Calculated properties

- L12 Pt3Sn: optB88-vdW unit cell volume 67.30 Å³, number of atoms in the cell 4, volume per atom 16.83 Å³
- Ti2HfCN2 in I4/mmm, tetragonal: PET-MAD-S 1.6 (machine-learned potential) unit cell volume (Z = 2) 127.4 Å³